Computed values

LiMnBr<sub>3</sub> (P6<sub>3</sub>22), element: Mn
functional: r²SCAN+U+V (U and V by linear response)
r2SCAN+U+V max. site moment: 4.63 Bohr magnetons

Al<sub>2</sub>Cr<sub>2</sub>S<sub>5</sub> (P1), element: Cr
functional: r²SCAN+U+V (U and V by linear response)
r2SCAN+U+V max. site moment: 3.51 Bohr magnetons

LiNi<sub>2</sub>F<sub>5</sub> (I4<sub>1</sub>/amd), element: Ni
functional: r²SCAN+U+V (U and V by linear response)
r2SCAN+U+V max. site moment: 1.76 Bohr magnetons